Simulation summary

- Sr2MgIr2Ga (Ibam, #72): r2SCAN meta-GGA unit cell volume 553.0 Å³, number of atoms in the cell 24, volume per atom 23.04 Å³